First-principles data

When α-cobalt (#194) is calculated with DFT-PBEsol, the unit cell volume (2 atoms) is 20.75 Å³.
We ran DFT-PBE on NiPtGe2 (#31) and found that its volume of the unit cell (8 atoms) is 123.4 Å³.
We ran DFT-r2SCAN on ZnTi2Sb3 (#42) and found that its cell volume V (Z = 4) is 503.8 Å³ and its volume per atom is 20.99 Å³.
We ran DFT-PBEsol on CuNaH3 (#221) and found that its unit cell volume is 41.40 Å³ and its number of atoms in the cell is 5.
When Mg3Sc2Y3 (#71) is calculated with DFT-r2SCAN, the cell volume V is 433.1 Å³, the number of formula units Z is 2 and the volume per atom is 27.07 Å³.
When BiSrO2Cl (#63) is calculated with r2SCAN+rVV10, the cell volume V (Z = 4) is 391.8 Å³.
We ran DFT-r2SCAN on PuPbO4 (#57) and found that its unit cell volume is 356.2 Å³ and its number of formula units Z is 4.
When MoNa3O4Cl (#129) is calculated with revPBE, the cell volume is 330.1 Å³ and the number of formula units Z is 2.
We ran DFT-PBEsol on Al2InP2Sb (#119) and found that its unit cell volume (12 atoms) is 296.9 Å³.
When Ti4S2Se5Te (#156) is calculated with rVV10, the unit cell volume is 269.3 Å³ and the number of formula units Z is 1.
We ran PET-OMat-S (machine-learned potential) on Co4AgIr (P4/mmm) and found that its cell volume V (Z = 1) is 76.25 Å³.
We ran DFT-PBEsol on InSbS2 (#166) and found that its unit-cell volume (hexagonal axes, 12 atoms) is 283.6 Å³.